Calculated properties

At the r2SCAN+rVV10 level, Bi₄SnIn₄ (space group I4/m, no. 87) shows a volume of the conventional unit cell (18 atoms) of 516.6 Å³.
At the r²SCAN level, Ga₅In₃ (space group P4/mmm, no. 123) shows a volume of the unit cell (8 atoms) of 168.8 Å³.